First-principles data

- trigonal CsIn3Br8 (space group P-3m1): r2SCAN+rVV10 energy above hull 106 meV/atom, cohesive energy 2.78 eV/atom, density 3.29 g/cm³
- tetragonal tricalcium aluminate (Ca3Al2O6) (space group I4/mmm): r2SCAN energy above hull 42 meV/atom, cohesive energy 6.02 eV/atom, density 3.56 g/cm³ [observed: Ca3Al2O6 (Pa-3): density 3.038 g/cm³]
- Fr2PbF8 (space group C2/m): r2SCAN energy above hull 61 meV/atom, density 4.08 g/cm³, formation energy with spin-orbit coupling -2.063 eV/atom
- Gd2GeB2O8 (space group Pbcn): r2SCAN energy above hull 0.0 meV/atom, cohesive energy 6.59 eV/atom, density 6.39 g/cm³
- trigonal CaCd(OH)2Cl2 (space group P3m1): r2SCAN+rVV10 energy above hull 5 meV/atom, cohesive energy 3.93 eV/atom, density 3.54 g/cm³
- monoclinic Co4InO8 (space group C2/m): r2SCAN+U energy above hull 115 meV/atom, density 5.71 g/cm³
- RbOsOBr4 (space group C2/m): r2SCAN+rVV10 energy above hull 30 meV/atom, cohesive energy 3.52 eV/atom, density 5.56 g/cm³
- monoclinic MnGaPaO5 (space group C2/c): r2SCAN+U energy above hull 275 meV/atom, density 7.65 g/cm³, formation energy with spin-orbit coupling -2.691 eV/atom